Computed values

Q: What does EV93 give for O1-nickel dioxide (remark: doubtful)?
A: The hole mass (harmonic mean over directions) is 3.442 m_e.

Task: estimate the GGA-PBEsol result for Fr₃YLu₂S₆ in No. 12 (P = 2 GPa).
Answer: hole mass (harmonic mean over directions) 0.500 m_e

Task: estimate the r2SCAN meta-GGA result for Pb₂ZrO₂Se₂ in No. 139 (+3% uniaxial deformation along [110], cell otherwise fixed).
Answer: hole mass (harmonic mean over directions) 0.295 m_e, energy relative to the unstrained cell 12.52 meV/atom and uniaxial stress, positive in tension 6.274 GPa

Task: estimate the rSCAN result for Pb3HgS3Se in R3m.
Answer: hole mass (harmonic mean over directions) 0.595 m_e

Task: estimate the r2SCAN+D3(BJ) result for C22H12N2O2S in P-1 (at 0.5 GPa) (remark: doubtful: the cell isn't fully relaxed).
Answer: hole mass (harmonic mean over directions) 5.528 m_e

Task: estimate the GGA-PBEsol result for FrNa2Ag3Sb2 in R-3m.
Answer: hole mass (harmonic mean over directions) 0.154 m_e, shear modulus (Hill average) 9.15 GPa, Young's modulus (Hill average) 22.63 GPa, elastic constant C11 46.84 GPa and elastic constant C12 19.82 GPa

Q: What does r2SCAN-L give for ordered Ge₀.₃Si₀.₇ in No. 160?
A: The hole mass (harmonic mean over directions) is 0.197 m_e.

Q: What does r2SCAN meta-GGA give for Ga₂BNP₂ in No. 8?
A: The hole mass (harmonic mean over directions) is 0.290 m_e.